Calculated properties

Formula; Symmetry; Theory; Result
Zr₂SiAsPo₂; P4̄m2; r2SCAN; "cell volume (Z = 1) 153.1 Å³; volume per atom 25.52 Å³"
SnSi₂; Cm; r2SCAN; cell volume (24 atoms) 593.3 Å³
ScTi₂Ni₂; P4/mbm; r2SCAN; "unit cell volume 152.3 Å³; number of formula units Z 2"
La3ZnN; P4/mmm; r2SCAN; unit cell volume (5 atoms) 122.6 Å³
Pu₂Br₂Cl₃; C2/m; r2SCAN+U; unit cell volume (14 atoms) 379.4 Å³
InAl₄Sb₅; Cm; HSE06; "unit cell volume 607.5 Å³; number of formula units Z 2"
Sr6CSCl6; P4/mmm; PBEsol; "volume of the unit cell 395.8 Å³; number of atoms in the cell 14"
chalcopyrite silver aluminum sulfide; -; PBE; "unit-cell volume 346.7 Å³; number of atoms in the cell 16; volume per atom 21.67 Å³"
Te; C2/m; PBEsol; "cell volume V 186.4 Å³; number of atoms in the cell 6; volume per atom 31.06 Å³"
Pd₃Si; Pm3̄m; PBEsol; "unit cell volume 55.64 Å³; number of atoms in the cell 4"
La4PbAsTe2; P2/m; PBEsol; conventional cell volume (Z = 1) 258.5 Å³
AlB3N4; Pmm2; LDA; cell volume V (8 atoms) 77.25 Å³
Rb₃I₂Br; Immm; r2SCAN+rVV10; unit cell volume (Z = 2) 549.4 Å³
RuCuAl2; P63mc; LDA; unit cell volume (Z = 2) 111.2 Å³
Nb₂CdCl₆; C2/m; r2SCAN+D3(BJ); "unit-cell volume 386.5 Å³; number of formula units Z 2; volume per atom 21.47 Å³"
Sc₃TaMo₄O₂₀; P1̄; r2SCAN+U; "unit-cell volume 444.6 Å³; number of atoms in the cell 28"